According to r²SCAN, AlInAsBi (Pmm2, no. 25) has a volume of 30.1 Å³/atom. According to r²SCAN, AcSnF7 (P21, no. 4) has a volume of 17.8 Å³/atom.